DFT-r2SCAN predicts that AgCuHgSnS4 (space group I-4) has a magnetic moment of 0.00 μB/atom.
r²SCAN+rVV10 gives B1 LaTe (110) (top layer LaTe, then LaTe) a surface energy of 0.91 J/m2.
r²SCAN with HSE06 band edges gives the hydrogen interstitial (H_i) in orthorhombic perovskite YScO3 (defect formation energy minimized over growth conditions) (remark: further charges may be stable) a formation energy with Fermi level in mid gap of 1.42 eV.
DFT-r2SCAN gives HfZrSi (space group Ima2) a resistivity times mean free path along worst axis of 29.9 ×10⁻¹⁶ Ω m².
r²SCAN with HSE06 band edges predicts that AlGaN2(000-1) contacted by AuAl2 (remark: this method failed its lab check) has an electron barrier of 2.32 eV and a hole barrier of 1.86 eV.
r²SCAN+rVV10 gives PaHCl6 (space group P-1) a formation energy of -1.75 eV/atom.
DFT-r2SCAN predicts that NdNiP (space group P63/mmc) has a states at the Fermi level per eV per atom of its element (Nd 5d) of 0.97, a states at the Fermi level per eV per atom of its element (Ni 3d) of 0.41 and a states at the Fermi level per eV per atom of its element (P 3p) of 0.21.
r²SCAN+rVV10 predicts that TiRu2RhAl2 (space group Cmmm) has a formation energy of -0.92 eV/atom.
DFT-r2SCAN gives Ca4Pd5As5 (space group Cmcm) a mean Bader charge (Ca) of 1.46 e, a mean Bader charge (Pd) of -0.52 e and a mean Bader charge (As) of -0.64 e.
r²SCAN+rVV10 predicts that CaSb2O4 (space group C2/m) has an electron mass within layers of 0.79 m_e, an electron density of states mass of 2.1 m_e, an effective density of conduction states at 300 K of 7.8e+19 per cm³, a distance to the next conduction band of 0.06 eV, a hole mass of 1.4 m_e and a hole mass within layers of 1.1 m_e.
r²SCAN+rVV10 shifted to the HSE06 gap predicts that CsBa2US5 (space group Immm) has a refractive index at 589 nm (along a) of 2.39, a refractive index at 589 nm (along b) of 2.34 and a refractive index at 589 nm (along c) of 2.45.
DFT-r2SCAN predicts that ScHf3Ti2 (space group P-62m) has a resistivity times mean free path along worst axis of 28.4 ×10⁻¹⁶ Ω m².